Computed values

r²SCAN+rVV10 predicts that orthorhombic KH2Br (space group #59) has a unit cell volume of 181.5 Å³ and a number of formula units Z of 2. SG4 gives monoclinic ZrCu2SeS2 (space group #8) a unit cell volume (Z = 4) of 451.9 Å³ and a volume per atom of 18.83 Å³. PET-MAD-S 1.6 (machine-learned potential) gives rhombohedral GaLuN2 (space group #166) a unit cell volume (hexagonal axes, Z = 3) of 135.1 Å³. r²SCAN predicts that cubic InIrTiMg (space group #216) has a unit cell volume (16 atoms) of 265.0 Å³. PET-OMAD-S (machine-learned potential) predicts that cubic InAgLi2 (space group #216) has a unit cell volume (16 atoms) of 272.8 Å³ and a volume per atom of 17.05 Å³. optB86b-vdW gives hexagonal Pb3Y5 (space group #193) a unit cell volume of 460.5 Å³ and a number of atoms in the cell of 16. r²SCAN gives orthorhombic TaSb (space group #62) a unit cell volume (8 atoms) of 169.9 Å³. PBE gives tetragonal NbTiC2 (space group #123) a unit cell volume (4 atoms) of 43.03 Å³. PET-OMAD-S (machine-learned potential) predicts that hcp Au (space group P63/mmc) has a unit cell volume (2 atoms) of 33.92 Å³. r²SCAN+rVV10 predicts that tetragonal Nb5Se4 (space group #87) has a unit cell volume of 337.1 Å³, a number of formula units Z of 2 and a volume per atom of 18.73 Å³. r²SCAN gives cubic NpNaO3 (space group #204) a unit cell volume (40 atoms) of 564.8 Å³. HSEsol predicts that KEuPSe4 (space group P21/m) has a unit cell volume (Z = 2) of 409.2 Å³ and a volume per atom of 29.23 Å³.